First-principles data

Crystal; Space group; System; Method; Vibrational free energy F_vib at T = 300 K (SCPH, r²SCAN-corrected ML potential) [meV atom⁻¹]; Vibrational entropy at 300 K from SCPH with an r2SCAN-corrected machine-learning potential [J/(mol K)]; Lowest temperature of dynamical stability from SCPH with an r2SCAN-corrected MLIP [K]; σ^A (300 K, SCPH, r2SCAN-corrected MLIP, no zero-point motion)
Sr3Nb6Si4O26; P31m, trigonal; temperature: 300; self-consistent phonons (a learned potential corrected by r2SCAN, on DFT's structure as the potential relaxed it when warm); 47.8; 757; 0.0; 0.25
BeGeAs2; I-42d; temperature: 300; self-consistent phonons (a learned potential corrected by r2SCAN, on DFT's structure as the potential relaxed it when warm); 9.9; 103.6; 0.0; 0.16